Calculated properties

Task: estimate the r²SCAN result for the (10-1) surface of Hf3Ni7 (P-1) (no spin).
Answer: γ_surf 2.40 J m⁻²

Q: What does r²SCAN give for Bi3Se5O14F (P21) (remark: signs depend on the cell's orientation)?
A: The electro-optical coefficient r22 is 2.27 pm/V, the electro-optical coefficient r61 is 1.64 pm/V, the electro-optical coefficient r52 is 0.75 pm/V, the electro-optical coefficient r12 is 0.75 pm/V, the electro-optical coefficient r32 is -0.60 pm/V and the electro-optical coefficient r43 is -0.24 pm/V.